DFT results

r2SCAN+U+rVV10 gives CaMn3Cl8 in R-3m (at 300 kelvin) a 50% thermal conductivity accumulation frequency of 47 1/cm and a 90% thermal conductivity accumulation frequency of 105 1/cm.

r²SCAN predicts that NiPd3S4 in P42/m (at 600 kelvin) has a 50% thermal conductivity accumulation frequency of 56 1/cm and a 90% thermal conductivity accumulation frequency of 114 1/cm.

r²SCAN gives LiNbO3-type MgSnO3 (at 300 kelvin) a 50% thermal conductivity accumulation frequency of 77 1/cm and a 90% thermal conductivity accumulation frequency of 154 1/cm.

r2SCAN+U gives La2FeSbO7 in Imma (at 600 kelvin) a 50% thermal conductivity accumulation frequency of 66 1/cm and a 90% thermal conductivity accumulation frequency of 283 1/cm.